Computed values

HSE06 predicts that ordered CdGeAs0.5P1.5 (C2, No. 5) (uniaxial strain ε = -1% along [100]) has a lowest optical phonon at the zone centre (negative if imaginary) of 60.89 cm⁻¹.